Calculated properties

When a defect pair of Zr substituting for In and Mo substituting for In in c-indium sesquioxide is calculated with r2SCAN meta-GGA, the lowest obtained energy ΔE$_{min}$ at 5.08 Å defect spacing and charge +4, measured from the closest-pair configuration is -0.11 eV and the lowest obtained energy ΔE$_{min}$ at 5.13 Å defect spacing and charge +4, measured from the closest-pair configuration is -0.13 eV.

When a defect pair of Be substituting for Al and B substituting for Al in 2H-aluminum nitride is calculated with r2SCAN meta-GGA, the lowest obtained energy ΔE$_{min}$ at 4.37 Å defect spacing and charge -1, measured from the closest-pair configuration is -0.02 eV.

When C on B's site next to a vacancy of B in BN in F-43m is calculated with r2SCAN meta-GGA, the lowest obtained energy ΔE$_{min}$ at 3.61 Å defect spacing and charge -2, measured from the closest-pair configuration is 0.61 eV.

When a defect pair of Si substituting for In and C substituting for As in CuAu-I ordered In$_{0.5}$Ga$_{0.5}$As (ordered alloy) is calculated with r2SCAN meta-GGA (remark: C_As–Si_In(0) can rearrange into a lower defect), the lowest obtained energy ΔE$_{min}$ at 4.8 Å defect spacing and charge 0, measured from the closest-pair configuration is 0.06 eV and the lowest obtained energy ΔE$_{min}$ at 4.91 Å defect spacing and charge 0, measured from the closest-pair configuration is 0.06 eV.

We ran r2SCAN meta-GGA on a defect pair of a Ga-site vacancy and Sn substituting for Ga in wurtzite gallium(III) nitride and found that its lowest obtained energy ΔE$_{min}$ at 4.5 Å defect spacing and charge -2, measured from the closest-pair configuration is 0.43 eV.

When a defect pair of Y substituting for Al and N substituting for O in α-aluminium oxide is calculated with r2SCAN meta-GGA, the lowest obtained energy ΔE$_{min}$ at 3.22 Å defect spacing and charge -1, measured from the closest-pair configuration is -0.46 eV, the lowest obtained energy ΔE$_{min}$ at 3.43 Å defect spacing and charge -1, measured from the closest-pair configuration is -0.62 eV, the lowest obtained energy ΔE$_{min}$ at 3.56 Å defect spacing and charge -1, measured from the closest-pair configuration is -0.20 eV, the lowest obtained energy ΔE$_{min}$ at 3.86 Å defect spacing and charge -1, measured from the closest-pair configuration is -0.15 eV, the lowest obtained energy ΔE$_{min}$ at 4.16 Å defect spacing and charge -1, measured from the closest-pair configuration is -0.04 eV and the lowest obtained energy ΔE$_{min}$ at 4.33 Å defect spacing and charge -1, measured from the closest-pair configuration is -0.18 eV.

We ran r2SCAN meta-GGA on a defect pair of S substituting for P and Mg substituting for Ga in zinc-blende gallium(III) phosphide and found that its lowest obtained energy ΔE$_{min}$ at 4.52 Å defect spacing and charge 0, measured from the closest-pair configuration is 0.56 eV.